DFT results

mBEEF predicts that NdPt2Ge2 (I4/mmm) (remark: other calculations of this phase find no net moment) has a net moment of 3.48 μB per formula unit.
DFT (r2SCAN) gives V3N2 (R-3c, #167) a net moment of 0.00 μB per formula unit.
rev-vdW-DF2 gives MoS7F48 (Im-3m, #229) a magnetic moment of 0.00 μB/formula unit.
HISS gives SrAgVTe3 (P21/m) (remark: doubtful: the run may have ended in a false, metastable or unconverged electronic or spin state) a net magnetic moment per formula unit of 2.35 μB.
PBE+U gives Gd3TiCo (C2/m) (remark: another spin order may be lower) a magnetic moment of 22.44 μB per formula unit.
rVV10 gives MnC2N2S2 (P-1, #2) a total spin moment of 0.00 μB per formula unit.
hybrid DFT (HSE06) gives SmCuS2 (P3m1, #156) (remark: 4f moments left out) a magnetic moment of 0.00 μB/formula unit.
r2SCAN+rVV10 gives MoPt3P5 (P21/c, #14) a net magnetic moment of 0.00 μB/formula unit.
DFT (r2SCAN) predicts that CaMgBeN2 (I4mm, #107) has a magnetic moment of 0.00 μB/formula unit.
r2SCANh gives vanadium dioxide(B) (remark: the magnetic order is undecided) a magnetic moment per formula unit of 1.00 μB.
r2SCAN+rVV10 gives Ba2Sc2S5 (Ima2, #46) a total magnetic moment of 0.00 μB per formula unit.
r2SCAN+U predicts that InV7O18 (P1, #1) (remark: the magnetic order is undecided) has a magnetic moment of 2.00 μB per formula unit.
r2SCAN+rVV10 predicts that BiIrSe (P-3m1) has a magnetic moment of 0.00 μB per formula unit.
HSE06+D3 gives ThOTe (P4/nmm) a magnetic moment of 0.00 μB per formula unit.
DFT (LDA) gives silver chromium disulfide (R3m, #160) (remark: other calculations of this phase find no net moment) a total spin moment of 2.97 μB per formula unit.
DFT (r2SCAN) gives TiTaFePt (F-43m) (remark: another spin order may be lower) a net moment per formula unit of 1.30 μB.